{"compound": "orthorhombic TlAsO₂", "space_group": "Pbcm", "method": "r²SCAN+rVV10", "magnetic moment per formula unit [μB]": 0.00}
{"compound": "orthorhombic thallium cobalt hafnium fluoride TlCoHfF₇", "space_group": "Cmcm", "method": "PBE+U", "remark": "another spin order may be lower", "magnetic moment per formula unit [μB]": 3.0}
{"compound": "monoclinic silver aluminum oxide AgAl₂O₄", "space_group": "P2₁/m", "method": "r²SCAN", "net magnetic moment [μB/formula unit]": 0.00}
{"compound": "Cd4Mn7CoO16", "space_group": "P-4m2", "method": "PBE+U", "remark": "another spin order may be lower", "magnetic moment per formula unit [μB]": 29.99}